- GaRhSe3 in Pnma: r2SCAN+rVV10 CBM effective mass 0.97 m_e
- RbCrO3Cl in P2_1/c: r²SCAN CBM effective mass 11.00 m_e
- SiSe2 in P-3m1, +2.25% equibiaxial strain in (0001), other strain components zero: LDA (VWN) CBM effective mass 0.32 m_e
- ZnAl2Se4 in R-3m: rev-vdW-DF2 CBM effective mass 0.15 m_e
- Na2Pd(OH)6 in P-3: r2SCAN+rVV10 CBM effective mass 1.80 m_e
- RbNaPuS3 in P2_1/m: r2SCAN+rVV10 CBM effective mass 13.00 m_e
- BiCl5 in P6_3/mmc: MS0 CBM effective mass 0.43 m_e
- Cd2HgS2Te in Imm2: MVS CBM effective mass 0.15 m_e
- Cs3TaSe4 in I-42m, at 1.5 GPa: optB88-vdW CBM effective mass 0.73 m_e
- In2WO6 in P-31m: r²SCAN (remark: doubtful) CBM effective mass 0.86 m_e
- Rb2PuI4Br2 in C2/m: r2SCAN+rVV10 CBM effective mass 40.00 m_e
- MnGaBr2F in P4/mmm: r2SCAN+U CBM effective mass 0.31 m_e
- GeH3Cl in Cmc2_1: LDA CBM effective mass 0.55 m_e
- Nd2TiO5 in Pnma: r²SCAN CBM effective mass 2.70 m_e
- Li4PmTb3Te8 in R-3m: r2SCAN+rVV10 CBM effective mass 0.41 m_e
- CsRbK2Sr4Bi4 in I4mm, (001)-plane biaxial strain: +1.6%: GGA-PBEsol CBM effective mass 0.15 m_e
- Pb2SeBr2 in R-3m: HLE17 CBM effective mass 0.38 m_e
- BaSrP2O7 in Pnma: r²SCAN CBM effective mass 0.55 m_e
- Mg2(PO4)(OH) in Pnma: r²SCAN CBM effective mass 0.49 m_e
- K2Pd(NO3)4 in P2_1/c: r²SCAN CBM effective mass 41.00 m_e
- LuZnAsO in R-3m: BLYP CBM effective mass 0.20 m_e
- RbN3 in R-3m: GGA-PBEsol CBM effective mass 0.97 m_e
- Pb2O3 in R-3c: r²SCAN CBM effective mass 1.20 m_e
- C7H3F2N in P21/m: optB88-vdW CBM effective mass 2.63 m_e